Calculated properties

K2Hg3Ge2S8 (C2); PBE; unit cell volume 839.6 Å³; number of formula units Z 2; volume per atom 27.99 Å³
triclinic Sr$_{3}$Bi$_{9}$Ta$_{7}$SiO$_{36}$ (P1); r2SCAN; cell volume (56 atoms) 756.6 Å³
triclinic C$_{13}$H$_{15}$NO$_{5}$ (P$\bar{1}$); r2SCAN+rVV10; unit cell volume 590.2 Å³; number of atoms in the cell 68
orthorhombic Sc$_{3}$As$_{2}$S (Immm); r2SCAN; unit cell volume 235.1 Å³; number of atoms in the cell 12; volume per atom 19.59 Å³
tetragonal Ag$_{4}$La$_{3}$SbO$_{4}$S$_{4}$ (I4mm); PBEsol; unit cell volume 561.9 Å³; number of formula units Z 2
monoclinic C$_{2}$H$_{4}$O$_{2}$SSe (Pc); r2SCAN+D3(BJ); volume of the unit cell (20 atoms) 229.2 Å³
orthorhombic BaAgBi$_{3}$ (Pmn2$_{1}$); r2SCAN+rVV10; unit cell volume 326.2 Å³; number of atoms in the cell 10
β-FeP4 (C2/c); PET-OMat-S (machine-learned potential); conventional cell volume (40 atoms) 580.6 Å³
monoclinic MgCu$_{2}$GeS$_{3}$Se (Cm); PBEsol; unit-cell volume 317.3 Å³; number of atoms in the cell 16; volume per atom 19.83 Å³
rhombohedral Na$_{3}$Cr$_{4}$O$_{8}$ (R3m); r2SCAN; unit-cell volume (hexagonal axes) 485.5 Å³; number of atoms in the cell 45
orthorhombic TaTi$_{2}$W$_{3}$ (Amm2); PBEsol; unit cell volume (12 atoms) 192.1 Å³
Pb2STe (Pm); LDA; cell volume 117.6 Å³; number of atoms in the cell 4